r2SCAN meta-GGA predicts that SmCdTl (P63/mmc) (remark: 4f levels left out) has a Fermi-level density of states of 0.53 per eV per atom, a band-structure Sommerfeld coefficient γ_band of 3.75 mJ/(mol K²), a ρ_calc of 9.93 g/cm^3, a net magnetic moment excluding 4f moments of 0.00 μB per formula unit and a D(EF) with spin-orbit interaction of 0.52 per eV per atom. r2SCAN meta-GGA predicts that TaO(AsO4) (P4/n) has a 50 K vibrational entropy of 8.4 J/(mol K), a 100 K vibrational entropy of 31.5 J/(mol K), a 200 K vibrational entropy of 83.3 J/(mol K), a 298 K vibrational entropy of 128.1 J/(mol K), a 600 K vibrational entropy of 227.5 J/(mol K) and a 1000 K vibrational entropy of 310.8 J/(mol K). r2SCAN+rVV10 gives amorphous Al80Mg14Sr6 oxide (remark: a learned potential made the glass) a lattice vibrational entropy at 300 K of 1.72 k_B per atom and a zero-point energy of 87.0 meV/atom. PET-MAD, harmonic, on a structure that the potential relaxed and DFT didn't predicts that O6SnTiY2 (No. 11) has an ω_upper/ω_lower of the lowest phonon gap (MLIP, 1 if none) of 1.02, a vibrational zero-point energy calculated with a machine learning force field of 61.5 meV/atom and a S_vib (298 K, MLIP) of 207 J/(mol K). r2SCAN+U predicts that CaCo2O10P2 (No. 70) has a ΔE_hull of 141 meV/atom, a Fermi-level density of states of 0.21 per eV per atom, a band-structure Sommerfeld coefficient γ_band of 7.3 mJ/(mol K²) and a ρ_calc of 3.97 g/cm^3. PBEsol+DMFT gives a (100) slab of BCCoLa (No. 129) (9.3 Å film) a Sommerfeld coefficient γ of 18.096 mJ/(mol K²). r2SCAN+U+rVV10 predicts that Co(HSeO3)2·2H2O (P21/c) has a heat capacity at 50 K and constant volume of 49 J/(mol K), a heat capacity at 100 K and constant volume of 110 J/(mol K), a heat capacity at 200 K and constant volume of 192 J/(mol K), a heat capacity at 298 K and constant volume of 245 J/(mol K), a heat capacity at 600 K and constant volume of 323 J/(mol K) and a heat capacity at 1000 K and constant volume of 360 J/(mol K). r2SCAN meta-GGA predicts that AlMg5Pd6 (No. 71) has a ΔE_hull of 0.0 meV/atom, a cohesive energy per atom of 3.82 eV atom⁻¹, a Fermi-level density of states of 0.38 per eV per atom, a band-structure Sommerfeld coefficient γ_band of 10.8 mJ/(mol K²) and a ρ_calc of 7.06 g/cm^3. PBEsol+DMFT predicts that MgRh4CoGa2 (P4/mmm) (+1.2% shear strain between [001] and [110]) has a Sommerfeld coefficient γ of 4.096 mJ/(mol K²). r2SCAN meta-GGA predicts that B6Nb2Ta (No. 191) has a ΔE_hull of 23 meV/atom, a cohesive energy per atom of 7.17 eV atom⁻¹, a Fermi-level density of states of 0.35 per eV per atom, a band-structure Sommerfeld coefficient γ_band of 7.47 mJ/(mol K²), a ρ_calc of 8.66 g/cm^3 and an energy of formation including the spin-orbit interaction of -0.730 eV atom⁻¹. r2SCAN meta-GGA gives AgLi4RhSn2 (No. 115) a ΔE_hull of 9 meV/atom, a cohesive energy per atom of 3.08 eV atom⁻¹, a Fermi-level density of states of 0.35 per eV per atom, a band-structure Sommerfeld coefficient γ_band of 6.56 mJ/(mol K²), a ρ_calc of 6.04 g/cm^3 and an energy of formation including the spin-orbit interaction of -0.433 eV atom⁻¹. PET-OMAD-S (machine-learned potential) predicts that As2MoTa (No. 44) has a lowest zone-center optical phonon frequency (negative if imaginary) of 122.2 cm-1, a mean linear thermal expansivity at 300 K of 7.106 10⁻⁶/K, a Grüneisen constant γ at 300 K of 1.649, a heat capacity at 300 K under constant pressure of 93.36 J/(mol K) and an entropy S at T = 298.15 K of 120.76 J/(mol K). r2SCAN meta-GGA gives B34Fe66 metallic glass (remark: a learned potential made the glass) a lattice vibrational entropy at 300 K of 2.56 k_B per atom and a zero-point energy of 58.6 meV/atom. r2SCAN meta-GGA gives CInIrLa2 (No. 123) a ΔE_hull of 83 meV/atom, a cohesive energy per atom of 5.55 eV atom⁻¹, a Fermi-level density of states of 0.61 per eV per atom, a band-structure Sommerfeld coefficient γ_band of 7.15 mJ/(mol K²), a ρ_calc of 8.44 g/cm^3 and an energy of formation including the spin-orbit interaction of -0.553 eV atom⁻¹. r2SCAN meta-GGA predicts that N2OSr3Zn (No. 123) has a heat capacity at 50 K and constant volume of 38.5 J/(mol K), a heat capacity at 100 K and constant volume of 90.3 J/(mol K), a heat capacity at 200 K and constant volume of 135.1 J/(mol K), a heat capacity at 298 K and constant volume of 152.6 J/(mol K), a heat capacity at 600 K and constant volume of 168.0 J/(mol K) and a heat capacity at 1000 K and constant volume of 172.2 J/(mol K). r2SCAN+rVV10 gives a-Ta0.69Si0.31O2.345 (remark: a learned potential made the glass) a lattice vibrational entropy at 300 K of 2.24 k_B per atom and a zero-point energy of 81.1 meV/atom. a learned potential, harmonic, on a structure that the potential relaxed and DFT didn't predicts that CuMo2O7 (P-1) has an ω_upper/ω_lower of the lowest phonon gap (MLIP, 1 if none) of 1.02, a vibrational zero-point energy calculated with a machine learning force field of 73.0 meV/atom and a S_vib (298 K, MLIP) of 195 J/(mol K). r2SCAN meta-GGA predicts that BaYbCu2P2 (P-3m1) has a ΔE_hull of 0.0 meV/atom, a cohesive energy per atom of 4.08 eV atom⁻¹, a Fermi-level density of states of 0.70 per eV per atom, a band-structure Sommerfeld coefficient γ_band of 9.96 mJ/(mol K²), a ρ_calc of 6.84 g/cm^3 and an energy of formation including the spin-orbit interaction of -0.977 eV atom⁻¹. r2SCAN meta-GGA predicts that Ca3GaN3 (No. 176) has a heat capacity at 50 K and constant volume of 17.5 J/(mol K), a heat capacity at 100 K and constant volume of 62.3 J/(mol K), a heat capacity at 200 K and constant volume of 118.3 J/(mol K), a heat capacity at 298 K and constant volume of 142.8 J/(mol K), a heat capacity at 600 K and constant volume of 165.2 J/(mol K) and a heat capacity at 1000 K and constant volume of 170.8 J/(mol K). r2SCAN meta-GGA predicts that CsF3Pd (No. 221) has a 50 K vibrational entropy of 17.0 J/(mol K), a 100 K vibrational entropy of 53.5 J/(mol K), a 200 K vibrational entropy of 116.0 J/(mol K), a 298 K vibrational entropy of 160.0 J/(mol K), a 600 K vibrational entropy of 243.0 J/(mol K) and a 1000 K vibrational entropy of 306.0 J/(mol K). PBEsol+DMFT gives AgCoRu2 (No. 156) a Sommerfeld coefficient γ of 26.416 mJ/(mol K²). PBEsol+DMFT predicts that Ba2CuO3 (Immm) (+1% uniaxial strain along [001]) has a Sommerfeld coefficient γ of 2.016 mJ/(mol K²). PBEsol+DMFT predicts that CrRu3 (No. 221) has a Sommerfeld coefficient γ of 12.788 mJ/(mol K²). PET-OMAD-S (machine-learned potential) predicts that PtS-type platinum(II) oxide (PtO) has a mean linear thermal expansivity at 300 K of 5.237 10⁻⁶/K, a Grüneisen constant γ at 300 K of 1.201, a heat capacity at 300 K under constant pressure of 38.30 J/(mol K) and an entropy S at T = 298.15 K of 43.92 J/(mol K).